Q: What does r2SCAN meta-GGA give for monoclinic LaO4Ta (temperature: 300 K)?
A: The cubic forces at classical thermal displacements percent of harmonic is 14, the four phonon percent of heat carrying phonons scattering is 9 and the tunnelling percent of conductivity is 20.